Calculated properties

Fr2TcBr6 (Fm-3m)
functional: r²SCAN+rVV10
E_form: -1.34 eV per atom

Cr3Si-type Ti3Hg
functional: LDA
remark: doubtful: it includes the strain energy of another functional's geometry
E_form: -0.24 eV per atom

CdPdNiIn (F-43m)
functional: SevenNet-l3i5 (machine-learned potential)
E_form: -0.23 eV per atom

EuBi2O4I (P4/mmm)
functional: r2SCAN
E_form: -1.95 eV per atom

BaPtSn3 (I4mm)
functional: r2SCAN
E_form: -0.73 eV per atom

CrHfN2 (I41/amd)
functional: r2SCAN
E_form: -1.35 eV per atom

FrAmPo2 (R-3m)
functional: r²SCAN+rVV10
E_form: -1.15 eV per atom

Tl2NiCl2F2 (C2/m)
functional: r²SCAN+U+rVV10
E_form: -1.60 eV per atom